Q: What does r2SCAN+rVV10 give for triclinic C8H11BO4 (P-1)?
A: The unit cell volume is 411.8 Å³, the number of atoms in the cell is 48 and the volume per atom is 8.580 Å³.

Q: What does CHGNet 0.3.0 (machine-learned potential) give for anatase-type ZrO2 (I41/amd)?
A: The unit cell volume (12 atoms) is 178.8 Å³.